YAlO3 (space group P21/m, no. 11)
functional: LDA
volume of the unit cell (Z = 2): 129.9 Å³

Hf2As2Se (space group P-3m1)
functional: AM05
volume of the unit cell (5 atoms): 109.1 Å³
volume per atom: 21.81 Å³

HgSbP (space group P3m1, no. 156)
functional: r²SCAN
remark: doubtful: it relaxed to a cell whose proportions differ from the given one's by over 8%
volume of the unit cell (3 atoms): 76.38 Å³

Rb2VF4 (space group I4/mmm, no. 139)
functional: r²SCAN
volume of the unit cell: 239.1 Å³
number of atoms in the cell: 14

Hf2Fe2CoIrAl2 (space group P-4m2, no. 115)
functional: r²SCAN
volume of the unit cell: 111.4 Å³
number of formula units Z: 1

Cu5AlSi2 (space group Pbam, no. 55)
functional: r²SCAN
volume of the unit cell: 194.9 Å³
number of atoms in the cell: 16

Cd2SSe (space group R-3m, no. 166)
functional: MACE-MPA-0 (machine-learned potential)
volume of the unit cell (hexagonal axes): 267.0 Å³
number of formula units Z: 3

RbCu2TaS4 (space group Ama2, no. 40)
functional: r²SCAN
volume of the unit cell: 782.4 Å³
number of formula units Z: 4

Na10AsPO8Te2 (space group P-4m2)
functional: r²SCAN
volume of the unit cell (Z = 1): 427.5 Å³

HfMoCN (space group P3m1, no. 156)
functional: PET-MAD-S 1.6 (machine-learned potential)
volume of the unit cell: 43.32 Å³
number of formula units Z: 1
volume per atom: 10.83 Å³

Cs2SnBrI3 (space group I4mm, no. 107)
functional: r²SCAN
volume of the unit cell: 726.0 Å³
number of atoms in the cell: 14
volume per atom: 51.86 Å³

KLiSnS2 (space group C2/m, no. 12)
functional: GGA-PBEsol
volume of the unit cell (20 atoms): 517.8 Å³